Q: What does PBE give for the (010) surface of ZnTiO3 (Pna21) (10.2 Å film)?
A: The average nearest-neighbour interatomic distance is 1.894 Å, the film thickness measured between the outermost atomic centers is 9.239 Å and the minimum atomic pair distance r$_{min}$ is 1.742 Å.

Q: What does PBEsol give for the orthorhombic PbCsBr$_3$ (010) surface (film thickness 4.5 Å)?
A: The average nearest-neighbour interatomic distance is 2.915 Å, the film thickness measured between the outermost atomic centers is 5.160 Å and the minimum atomic pair distance r$_{min}$ is 2.728 Å.